DFT results

When Fe₂Pt₇ [Fmmm, orthorhombic] is calculated with PET-OMat-S (machine-learned potential), the unit cell volume is 538.4 Å³ and the number of atoms in the cell is 36.

We ran MACE-MPA-0 (machine-learned potential) on BPdTi [P-3m1, trigonal] and found that its unit cell volume (6 atoms) is 74.03 Å³.

When NiPV₆ [P3, trigonal] is calculated with DFT (PBEsol), the unit cell volume (24 atoms) is 290.9 Å³.

When AlCo₁₀Ti [Imm2, orthorhombic] is calculated with EAM (force field), the unit cell volume (Z = 2) is 287.4 Å³.

When Ba₆O₈Sn [Fm-3m, cubic] is calculated with B1WC, the unit cell volume is 1211 Å³ and the number of atoms in the cell is 60.

We ran r2SCAN meta-GGA on Cu₂NbNi₅ [I4/mmm, tetragonal] and found that its unit cell volume (16 atoms) is 183.7 Å³.

When A15 AlNb₃ is calculated with DFT (PBE), the unit cell volume is 140.2 Å³ and the number of atoms in the cell is 8.

When Cr2O5 [P212121] is calculated with r²SCAN+U, the unit cell volume (28 atoms) is 385.0 Å³.

We ran r2SCAN meta-GGA on FePtNi [C2] and found that its unit cell volume is 153.8 Å³, its number of atoms in the cell is 12 and its volume per atom is 12.81 Å³.

We ran r2SCAN meta-GGA on MoN₆Zr₅ [C2/m, monoclinic] and found that its unit cell volume (Z = 2) is 281.5 Å³.

We ran r2SCAN meta-GGA on AtK₄O₆ [R-3c, rhombohedral] and found that its unit cell volume (hexagonal axes, 66 atoms) is 1224 Å³ and its volume per atom is 18.54 Å³.

When CaGd₂InS [P4/mmm, tetragonal] is calculated with DFT (PBEsol) (remark: not the ground state), the unit cell volume (Z = 1) is 139.8 Å³.

We ran r²SCAN+rVV10 on H₂O₅Si₂ [C2, monoclinic] and found that its unit cell volume (Z = 4) is 436.7 Å³.

We ran r2SCAN meta-GGA on EuGe₂Mo₂N [P4/mmm, tetragonal] and found that its unit cell volume is 98.76 Å³ and its number of atoms in the cell is 6.

We ran DFT-LDA on As₄Se₃ [Pnma, orthorhombic] and found that its unit cell volume is 696.9 Å³ and its number of atoms in the cell is 28.

We ran r2SCAN meta-GGA on CuFeNi₂Ru₂ [C2, monoclinic] (remark: not the ground state; doubtful) and found that its unit cell volume (Z = 2) is 146.3 Å³.

When double perovskite Ba₂CdO₆Te is calculated with r²SCAN+rVV10, the unit cell volume is 579.6 Å³ and the number of formula units Z is 4.

When 2H-AlP is calculated with PET-OMAD-S (machine-learned potential), the unit cell volume (4 atoms) is 81.92 Å³.

We ran PET-OMat-S (machine-learned potential) on Cu₂IrNi₂ [I4/mmm, tetragonal] and found that its unit cell volume (10 atoms) is 120.8 Å³ and its volume per atom is 12.08 Å³.

We ran DFT (PBE) on Ca₃CdF₈ [Pm-3m, cubic] and found that its unit cell volume is 166.9 Å³ and its number of atoms in the cell is 12.

When AgO₃Te [P2₁/m, monoclinic] is calculated with r²SCAN+rVV10, the unit cell volume (20 atoms) is 271.0 Å³.

When PaTe₃ [Cmcm, orthorhombic] is calculated with rev-vdW-DF2, the unit cell volume (16 atoms) is 465.9 Å³.

When MgO₈Sb₄ [P-1, triclinic] is calculated with DFT (PBEsol), the unit cell volume is 184.0 Å³, the number of atoms in the cell is 13 and the volume per atom is 14.15 Å³.

When NiRb₂Se₃ [I4/mmm, tetragonal] is calculated with r2SCAN meta-GGA, the unit cell volume (Z = 4) is 807.4 Å³.